Simulation summary

orthorhombic SrNb2O4 (space group Pbcm, #57) was studied in HSE06, where its total magnetic moment per atom equals 0.00 μ_B/atom.
trigonal NaSrCu2Sb2 (space group P-3m1, #164) was studied in r²SCAN+rVV10, where its total magnetic moment per atom equals 0.00 μ_B/atom.